When monoclinic Th3Te3H3IBr2 in Cm is calculated with rVV10 (remark: without LO-TO splitting), the highest Γ-point phonon frequency is 994 cm⁻¹.